InMn2N in I4/mmm, no. 139
functional: DFT (r2SCAN)
volume of the conventional unit cell: 232.3 Å³
number of formula units Z: 4
volume per atom: 14.52 Å³

Mo3Ni2O8 in P63mc, no. 186
functional: vdW-DF2
volume of the conventional unit cell: 305.2 Å³
number of formula units Z: 2
volume per atom: 11.74 Å³

ScMgNS in P4/mmm, no. 123
functional: LAK
volume of the conventional unit cell (4 atoms): 58.33 Å³

Ni4AuSr in P-6m2, no. 187
functional: DFT-PBEsol
volume of the conventional unit cell (6 atoms): 91.87 Å³

RuMnSb6 in C2/m, no. 12
functional: DFT (r2SCAN)
volume of the conventional unit cell: 834.2 Å³
number of formula units Z: 4

SnAuAg in F-43m, no. 216
functional: DFT (r2SCAN)
volume of the conventional unit cell: 268.1 Å³
number of atoms in the cell: 12

MoReO6 in P4/nmm, no. 129
functional: SevenNet-l3i5 (machine-learned potential)
volume of the conventional unit cell (Z = 2): 226.9 Å³

TiHf2O3 in P-62m, no. 189
functional: DFT (r2SCAN)
volume of the conventional unit cell: 140.4 Å³
number of atoms in the cell: 12

Sn2PdLi2 in P-3m1, no. 164
functional: DFT-PBEsol
volume of the conventional unit cell: 190.8 Å³
number of atoms in the cell: 10
volume per atom: 19.08 Å³

GeSi7C8 in R3m, no. 160
functional: DFT-PBE
volume of the conventional unit cell (hexagonal axes): 513.8 Å³
number of formula units Z: 3

B2Al4N3As3 in P3m1, no. 156
functional: r²SCAN+rVV10+SOC
volume of the conventional unit cell: 164.8 Å³
number of formula units Z: 1

Hf2Nb2Se3STe4 in P1
functional: rVV10
volume of the conventional unit cell: 319.0 Å³
number of atoms in the cell: 12
volume per atom: 26.58 Å³

SrOHCl in P63mc, no. 186
functional: DFT (r2SCAN)
volume of the conventional unit cell: 148.5 Å³
number of atoms in the cell: 8

Zn2PtZr in F-43m, no. 216
functional: vdW-DF3-opt1
volume of the conventional unit cell: 254.8 Å³
number of formula units Z: 4

SnIn in Cmme, no. 67
functional: DFT (r2SCAN)
volume of the conventional unit cell: 215.9 Å³
number of formula units Z: 4

C4H8N2O3 in P21, no. 4
functional: r²SCAN+D3(BJ)
volume of the conventional unit cell: 266.3 Å³
number of atoms in the cell: 34